Calculated properties

| compound | space group | method | phonon energy at 50% accumulation of the 77 K electrical resistivity [meV] |
|---|---|---|---|
| C$_{2}$TaZr | R-3m | PBEsol + SOC | 17 |